PBEsol, harmonic predicts that LaC₆ in R3̄m, no. 166 has a ratio of upper to lower edge frequency of the lowest phonon band gap (PBEsol, 1 if no gap) of 1, a harmonic ZPVE at the GGA-PBEsol level of 139.5 meV per atom, a harmonic lattice entropy at 298 K from PBEsol phonons of 82.6 J/(mol K) and a constant-volume heat capacity at 298 K (PBEsol, harmonic approximation) of 82.6 J/(mol K). PBEsol, harmonic gives MoZrC₂ in P6₃/mmc, no. 194 a ratio of upper to lower edge frequency of the lowest phonon band gap (PBEsol, 1 if no gap) of 1.7, a harmonic ZPVE at the GGA-PBEsol level of 78.5 meV per atom, a harmonic lattice entropy at 298 K from PBEsol phonons of 61.2 J/(mol K) and a constant-volume heat capacity at 298 K (PBEsol, harmonic approximation) of 70.0 J/(mol K). PBEsol, harmonic predicts that Al₅Ti₂Li in P4/mmm, no. 123 has a ratio of upper to lower edge frequency of the lowest phonon band gap (PBEsol, 1 if no gap) of 1.15, a harmonic ZPVE at the GGA-PBEsol level of 51.5 meV per atom and a harmonic lattice entropy at 298 K from PBEsol phonons of 168.0 J/(mol K). PBEsol, harmonic gives ordered CuNI₀.₅Br₀.₅ in Pmn2₁, no. 31 a ratio of upper to lower edge frequency of the lowest phonon band gap (PBEsol, 1 if no gap) of 1.14, a harmonic ZPVE at the GGA-PBEsol level of 49.6 meV per atom and a harmonic lattice entropy at 298 K from PBEsol phonons of 111.3 J/(mol K). PBEsol, harmonic gives beryllium aluminium oxide (BeAl2O4) in R32, no. 155 a ratio of upper to lower edge frequency of the lowest phonon band gap (PBEsol, 1 if no gap) of 1.1, a harmonic ZPVE at the GGA-PBEsol level of 95.9 meV per atom, a harmonic lattice entropy at 298 K from PBEsol phonons of 98.7 J/(mol K) and a constant-volume heat capacity at 298 K (PBEsol, harmonic approximation) of 108.5 J/(mol K). Experimentally, BeAl2O4 (Pnma) has a standard entropy of 66.28 J/(mol K) (298.15 K). Experimentally, BeAl2O4 (chrysoberyl, Pnma) has a heat capacity of 25 cal/(mol K) (298 K). PBEsol, harmonic predicts that erbium(III) phosphate (ErPO4) in Cmcm, no. 63 has a ratio of upper to lower edge frequency of the lowest phonon band gap (PBEsol, 1 if no gap) of 1.1, a harmonic ZPVE at the GGA-PBEsol level of 86.6 meV per atom and a harmonic lattice entropy at 298 K from PBEsol phonons of 105.0 J/(mol K). PBEsol, harmonic gives AuCs₂I₇ in I4/mmm, no. 139 (element: Cs) a ratio of upper to lower edge frequency of the lowest phonon band gap (PBEsol, 1 if no gap) of 1.07, a harmonic ZPVE at the GGA-PBEsol level of 11.4 meV per atom, a harmonic lattice entropy at 298 K from PBEsol phonons of 640 J/(mol K), a constant-volume heat capacity at 298 K (PBEsol, harmonic approximation) of 246 J/(mol K) and a phonon band centre of the Cs sublattice (DFT-PBEsol) of 19 cm-1. PBEsol, harmonic gives RuNaAs in P4/nmm, no. 129 a ratio of upper to lower edge frequency of the lowest phonon band gap (PBEsol, 1 if no gap) of 1.11, a harmonic ZPVE at the GGA-PBEsol level of 33.3 meV per atom and a harmonic lattice entropy at 298 K from PBEsol phonons of 94.2 J/(mol K). PBEsol, harmonic gives tungsten digermanide (WGe2) in Pnma, no. 62 (element: Ge) a ratio of upper to lower edge frequency of the lowest phonon band gap (PBEsol, 1 if no gap) of 1, a harmonic ZPVE at the GGA-PBEsol level of 34.9 meV per atom, a harmonic lattice entropy at 298 K from PBEsol phonons of 89.1 J/(mol K), a phonon band centre of the Ge sublattice (DFT-PBEsol) of 203 cm-1, an average force constant of the Ge atoms from DFT-PBEsol of 189 N/m and a DFT-PBEsol per-axis ⟨u²⟩^(1/2) of Ge at T = 0 K of 0.0357 Å. PBEsol, harmonic gives Li3BO3 in P63/m a ratio of upper to lower edge frequency of the lowest phonon band gap (PBEsol, 1 if no gap) of 1.02, a harmonic ZPVE at the GGA-PBEsol level of 94.7 meV per atom and a harmonic lattice entropy at 298 K from PBEsol phonons of 92.4 J/(mol K). PBEsol, harmonic gives ThLu₂O₄F₂ in P3̄m1, no. 164 (element: Th) a ratio of upper to lower edge frequency of the lowest phonon band gap (PBEsol, 1 if no gap) of 1, a harmonic ZPVE at the GGA-PBEsol level of 53.6 meV per atom, a harmonic lattice entropy at 298 K from PBEsol phonons of 211.5 J/(mol K), a phonon band centre of the Th sublattice (DFT-PBEsol) of 144 cm-1, an average force constant of the Th atoms from DFT-PBEsol of 357 N/m and a DFT-PBEsol per-axis ⟨u²⟩^(1/2) of Th at T = 0 K of 0.025 Å. PBEsol, harmonic predicts that rhombohedral barium metatitanate (BaTiO3) has a ratio of upper to lower edge frequency of the lowest phonon band gap (PBEsol, 1 if no gap) of 1.11, a harmonic ZPVE at the GGA-PBEsol level of 58.1 meV per atom and a harmonic lattice entropy at 298 K from PBEsol phonons of 108.0 J/(mol K). In experiments on BaTiO3 (P4mm), the standard entropy is 107.9 J/(mol K) (298 K). PBEsol, harmonic predicts that Th2O2NH in P-4m2 has a ratio of upper to lower edge frequency of the lowest phonon band gap (PBEsol, 1 if no gap) of 1.14, a harmonic ZPVE at the GGA-PBEsol level of 76.1 meV per atom, a harmonic lattice entropy at 298 K from PBEsol phonons of 118.8 J/(mol K) and a constant-volume heat capacity at 298 K (PBEsol, harmonic approximation) of 108.0 J/(mol K). PBEsol, harmonic predicts that PdLi₂H₆ in Fm3̄m, no. 225 has a ratio of upper to lower edge frequency of the lowest phonon band gap (PBEsol, 1 if no gap) of 1.45, a harmonic ZPVE at the GGA-PBEsol level of 140.7 meV per atom, a harmonic lattice entropy at 298 K from PBEsol phonons of 123.3 J/(mol K) and a constant-volume heat capacity at 298 K (PBEsol, harmonic approximation) of 118.8 J/(mol K). PBEsol, harmonic predicts that MoCuCsSe₄ in I4̄, no. 82 (element: Cs) has a ratio of upper to lower edge frequency of the lowest phonon band gap (PBEsol, 1 if no gap) of 1.07, a harmonic ZPVE at the GGA-PBEsol level of 26.3 meV per atom, a harmonic lattice entropy at 298 K from PBEsol phonons of 294.7 J/(mol K), a phonon band centre of the Cs sublattice (DFT-PBEsol) of 49 cm-1, an average force constant of the Cs atoms from DFT-PBEsol of 20 N/m and a DFT-PBEsol per-axis ⟨u²⟩^(1/2) of Cs at T = 0 K of 0.0532 Å. PBEsol, harmonic gives InGe7 in P-43m (element: In) a ratio of upper to lower edge frequency of the lowest phonon band gap (PBEsol, 1 if no gap) of 1, a harmonic ZPVE at the GGA-PBEsol level of 29.1 meV per atom, a harmonic lattice entropy at 298 K from PBEsol phonons of 295.2 J/(mol K), a phonon band centre of the In sublattice (DFT-PBEsol) of 115 cm-1, an average force constant of the In atoms from DFT-PBEsol of 123 N/m and a DFT-PBEsol per-axis ⟨u²⟩^(1/2) of In at T = 0 K of 0.0442 Å.